r²SCAN run on WIn₆O₁₂ (R-3, No. 148) finished: r2SCAN phonon thermal conductivity in the a direction at 300 K from Boltzmann transport theory = 3.10 W/(m K), b-axis lattice thermal conductivity at 300 K from the Boltzmann transport equation with r2SCAN = 3.10 W/(m K), lattice thermal conductivity along the c axis at 300 K (BTE, r2SCAN) = 4.04 W/(m K), mean free path above which phonons carry half of the heat at 300 K (Boltzmann transport, r²SCAN) = 39.7 nm, r2SCAN-BTE orientationally averaged lattice thermal conductivity at 300 K in the isotopically pure limit = 3.41 W/(m K), relative weight of four-phonon processes in the scattering of heat-conducting phonons at 300 K (r2SCAN Boltzmann transport) = 6.0 %
r2SCAN+rVV10 run on In₄Te₃Se (P2/c, No. 13) (remark: without scattering by electrons; metallic, and in good metals electrons carry most of the heat; the lattice part leaves out scattering by electrons, so may be too high) finished: r2SCAN phonon thermal conductivity in the a direction at 300 K from Boltzmann transport theory = 1.41 W/(m K), b-axis lattice thermal conductivity at 300 K from the Boltzmann transport equation with r2SCAN = 1.28 W/(m K), lattice thermal conductivity along the c axis at 300 K (BTE, r2SCAN) = 1.39 W/(m K), r2SCAN-BTE orientationally averaged lattice thermal conductivity at 300 K in the isotopically pure limit = 1.35 W/(m K), κL along the highest-κ direction at 300 K (r2SCAN, BTE) = 1.44 W/(m K)
r2SCAN+rVV10 run on chalcopyrite CdSiSb₂ finished: r2SCAN phonon thermal conductivity in the a direction at 300 K from Boltzmann transport theory = 5.96 W/(m K), b-axis lattice thermal conductivity at 300 K from the Boltzmann transport equation with r2SCAN = 5.96 W/(m K), lattice thermal conductivity along the c axis at 300 K (BTE, r2SCAN) = 5.45 W/(m K), mean free path above which phonons carry half of the heat at 300 K (Boltzmann transport, r²SCAN) = 165.7 nm, r2SCAN-BTE orientationally averaged lattice thermal conductivity at 300 K in the isotopically pure limit = 5.89 W/(m K), relative weight of four-phonon processes in the scattering of heat-conducting phonons at 300 K (r2SCAN Boltzmann transport) = 20.7 %
r2SCAN+rVV10 run on Ga₄MnZnSe₈ (P-4, No. 81) (remark: without scattering by spins) finished: r2SCAN phonon thermal conductivity in the a direction at 300 K from Boltzmann transport theory = 5.99 W/(m K), b-axis lattice thermal conductivity at 300 K from the Boltzmann transport equation with r2SCAN = 5.99 W/(m K), lattice thermal conductivity along the c axis at 300 K (BTE, r2SCAN) = 7.72 W/(m K), r2SCAN-BTE orientationally averaged lattice thermal conductivity at 300 K in the isotopically pure limit = 6.72 W/(m K), κL along the highest-κ direction at 300 K (r2SCAN, BTE) = 7.72 W/(m K)
r2SCAN+rVV10 run on BeCd₂Te₃ (Cc, No. 9) finished: r2SCAN phonon thermal conductivity in the a direction at 300 K from Boltzmann transport theory = 4.24 W/(m K), b-axis lattice thermal conductivity at 300 K from the Boltzmann transport equation with r2SCAN = 3.99 W/(m K), lattice thermal conductivity along the c axis at 300 K (BTE, r2SCAN) = 4.00 W/(m K), mean free path above which phonons carry half of the heat at 300 K (Boltzmann transport, r²SCAN) = 181.2 nm, r2SCAN-BTE orientationally averaged lattice thermal conductivity at 300 K in the isotopically pure limit = 4.19 W/(m K), relative weight of four-phonon processes in the scattering of heat-conducting phonons at 300 K (r2SCAN Boltzmann transport) = 16.9 %
r²SCAN run on Sn₂TiO₆ (P4₂/mnm, No. 136) finished: r2SCAN phonon thermal conductivity in the a direction at 300 K from Boltzmann transport theory = 17.65 W/(m K), b-axis lattice thermal conductivity at 300 K from the Boltzmann transport equation with r2SCAN = 17.65 W/(m K), lattice thermal conductivity along the c axis at 300 K (BTE, r2SCAN) = 21.08 W/(m K), mean free path above which phonons carry half of the heat at 300 K (Boltzmann transport, r²SCAN) = 63.0 nm, r2SCAN-BTE orientationally averaged lattice thermal conductivity at 300 K in the isotopically pure limit = 19.26 W/(m K), relative weight of four-phonon processes in the scattering of heat-conducting phonons at 300 K (r2SCAN Boltzmann transport) = 4.0 %
r2SCAN+rVV10 run on BeAg₂GeS₄ (I-4, No. 82) finished: r2SCAN phonon thermal conductivity in the a direction at 300 K from Boltzmann transport theory = 1.14 W/(m K), b-axis lattice thermal conductivity at 300 K from the Boltzmann transport equation with r2SCAN = 1.14 W/(m K), lattice thermal conductivity along the c axis at 300 K (BTE, r2SCAN) = 0.87 W/(m K), mean free path above which phonons carry half of the heat at 300 K (Boltzmann transport, r²SCAN) = 7.1 nm, r2SCAN-BTE orientationally averaged lattice thermal conductivity at 300 K in the isotopically pure limit = 1.06 W/(m K), relative weight of four-phonon processes in the scattering of heat-conducting phonons at 300 K (r2SCAN Boltzmann transport) = 33.3 %